{"compound": "Ag₁₇In₉", "space_group": "Cm, #8", "system": "compare: mixture", "method": "RPBE", "RPBE equilibrium volume [Å^3/atom]": 20.73, "ΔEf (RPBE) [eV/atom]": -0.029}
{"compound": "CoGaY", "space_group": "Pnma, #62", "system": "compare: mixture", "method": "RPBE", "RPBE equilibrium volume [Å^3/atom]": 18.38, "ΔEf (RPBE) [eV/atom]": -0.459, "maximum atomic moment m_max at the RPBE level [μB]": 0.00}